Simulation summary

Crystal, Space group, Method, Unit cell volume [Å³], Number of formula units Z
PbHfSe3, "P-1, no. 2", PET-MAD-S 1.6 (machine-learned potential), 286.9, 2